- Au2PdMn in P4/mmm: r²SCAN + SOC magneto-crystalline anisotropy energy density K_MCA 0.81 MJ/m³, MAE 0.33 meV per magnetic atom